DFT-r2SCAN predicts that cubic LiIr2Al in Fm-3m has a unit cell volume of 203.0 Å³ and a number of formula units Z of 4.
PET-OMat-S+D3(BJ) (machine-learned potential) gives HfTi2VO8 in Pm a cell volume V (12 atoms) of 131.3 Å³.
DFT (LDA) gives cubic MoN in F-43m a unit cell volume of 96.60 Å³ and a number of formula units Z of 4.
PET-MAD-S 1.6 (machine-learned potential) gives HfTaNbC3 in P3m1 a cell volume V (6 atoms) of 69.39 Å³.